Simulation summary

## CsTaCl6 [C2/c]
HSEsol results
total magnetic moment: 0.00 μB/formula unit

## GdPd3B [Pm-3m, No. 221]
revPBE results
remark: other calculations of this phase find no net moment
magnetic moment: 7.25 μB/formula unit

## VRhZn [P4/nmm, No. 129]
DFT (r2SCAN) results
total magnetic moment: 0.00 μB/formula unit

## InTiCl3 [C2/c, No. 15]
r2SCAN+U+rVV10 results
total magnetization per formula unit: 0.00 Bohr magnetons

## CsAgAuSb [P3212, No. 153]
hybrid DFT (HSE06) results
net magnetic moment: 0.00 μB per formula unit

## Ru2Ge3 [I4/mmm]
DFT (PBEsol) results
remark: another spin order may be lower
magnetic moment: 0.85 μB per formula unit

## roubaultite (Cu2U3O8(CO3)2(OH)2·4H2O)
r2SCAN+rVV10 results
magnetic moment: 2.00 μB/formula unit

## Ag26W7O34 [P2]
hybrid DFT (HSE06) results
net magnetic moment: 0.00 μB/formula unit

## Ca3GeO [R-3m]
hybrid DFT (HSE06) results
total magnetic moment: 0.00 μB/formula unit

## Zr4ON3 [Pm-3m]
DFT (PBEsol) results
total magnetization per formula unit: 0.00 Bohr magnetons

## CoPtPdMn [Pmmm, No. 47]
DFT (LDA) results
magnetic moment per formula unit: 0.00 μB

## NdCu3Fe4O12 [Im-3]
r2SCAN+U results
remark: 4f moments left out
total spin moment: 0.00 μB/formula unit